Calculated properties

Crystal & Symmetry & Case & Theory & Result & measured \\
\hline
SrTa2O6 & Pnma & on the r2SCAN structure & G0W0@r2SCAN & computed E$_g$ (direct) 5.33 eV & band gap 4.4 eV (orthorhombic) \\
triclinic rhenium(V) bromide & No. 2 & - & DFT-HSE06 & computed E$_g$ (direct) 0.28 eV & - \\
monoclinic BiAg$_5$Ba$_2$S$_6$ & No. 12 & - & DFT-HSE06 & computed E$_g$ (direct) 2.23 eV; computed E$_g$ (with SOC) 1.49 eV; computed minimum direct band gap with spin-orbit coupling 1.64 eV & - \\
monoclinic PtCu$_2$Y$_2$SrBa$_2$O$_{10}$ & No. 12 & - & DFT-HSE06 & computed E$_g$ (direct) 3.68 eV & - \\
Rb2WBr2F4 & I4/mmm & - & r2SCAN+U+rVV10 & computed E$_g$ (direct) 2.68 eV; computed E$_g$ (with SOC) 2.50 eV & - \\
cubic K$_2$CsAs & No. 225 & - & DFT-HSE06 & computed E$_g$ (direct) 1.73 eV; computed E$_g$ (with SOC) 1.66 eV & - \\
monoclinic CsAsSe$_3$ & No. 4 & - & DFT-HSE06 & computed E$_g$ (direct) 2.08 eV; computed E$_g$ (with SOC) 2.00 eV & - \\
Rb2RuONI5 & Pnma & - & DFT-HSE06 & computed E$_g$ (direct) 2.26 eV & - \\